DFT results

Ru5Hf4Si [R-3m, no. 166]
functional: a learned potential, quasi-harmonic to first order, on a structure that the potential relaxed and DFT didn't
MLIP-predicted c-axis CTE at 300 K: 5.8 10⁻⁶/K